Computed values

As measured, unstrained SnTe (rock salt) has a band gap of 0.18 eV (300 K, direct). We ran HSE06 hybrid DFT on orthorhombic SnTe (No. 62) (strained +1.8% in shear between [010] and [001]) and found that its calculated bandgap is 0.5 eV.
When the (110) surface of Mn4CuAl5 (P4/mmm) (3.9 Å film) is calculated with HSE06 hybrid DFT, the calculated bandgap is 0.0 eV.